{"compound": "zinc-blende InP", "space_group": "F-43m", "system": "+5.4% shear strain between [001] and [110]", "method": "DFT (PBEsol)", "lowest ω_opt(Γ) (< 0 if imaginary) [cm^-1]": 289.8}